Simulation summary

Within DFT-r2SCAN, Zn2PtO4 (space group P1) is found to have a net magnetic moment of 0.00 μB/formula unit.